## CdGaAsS (space group R3m), Cd vacancy
r2SCAN with HSE06 band edges results
remark: further charges may be stable
ZPL energy for electron capture by the -1 charge state: 0.53 eV
lattice reorganization energy λ (e⁻ capture, initial q = -1): 0.65 eV
avg. phonon energy (e⁻ capture at q = -1): 20 meV
lower-bound Huang-Rhys factor for capture of an electron by the defect with charge -1: 32.2
classical barrier for nonradiative electron capture in the -1 charge state: 0.01 eV

## ZnSiSb2 (space group I-42d), Fe on Zn's site
r2SCAN+rVV10 with HSE06 band edges results
ZPL energy for electron capture by the 0 charge state: 0.71 eV
lattice reorganization energy λ (e⁻ capture, initial q = 0): 0.09 eV
emission peak energy for radiative electron capture in charge state 0: 0.62 eV
emission bandwidth at 300 K for electron capture by a center of charge 0: 0.16 eV

## Ba3ThSe5S2 (space group Imm2, no. 44), substitutional F on the S site (F_S)
r2SCAN+rVV10 with HSE06 band edges results
ZPL energy for electron capture by the 0 charge state: 1.72 eV
lattice reorganization energy λ (e⁻ capture, initial q = 0): 0.70 eV
avg. phonon energy (e⁻ capture at q = 0): 21 meV
lower-bound Huang-Rhys factor for capture of an electron by the defect with charge 0: 33.4
classical barrier for nonradiative electron capture in the 0 charge state: 0.36 eV
emission peak energy for radiative electron capture in charge state 0: 1.01 eV

## Mg2ZnP2 (space group P3m1, no. 156), substitutional Eu on the Zn site (Eu_Zn)
r2SCAN with HSE06 band edges results
ZPL energy for electron capture by the +1 charge state: 1.14 eV
lattice reorganization energy λ (e⁻ capture, initial q = +1): 0.15 eV
emission peak energy for radiative electron capture in charge state +1: 0.99 eV
emission bandwidth at 300 K for electron capture by a center of charge +1: 0.21 eV